Calculated properties

Formula	Space group	Method	Result
BaHfS3	Pnma	r²SCAN	calculated smallest direct gap 1.57 eV; calculated E_g (with SOC) 1.47 eV
BaLuCo4O7	Cc, monoclinic	HSE	calculated smallest direct gap 2.10 eV
C8H24As6BiN2RbS12	R-3, rhombohedral	HSE	calculated smallest direct gap 3.04 eV; calculated E_g (with SOC) 2.50 eV; calculated min. direct gap (incl. SOC) 2.72 eV
KSnO2	P-1, triclinic	HSE	calculated smallest direct gap 3.84 eV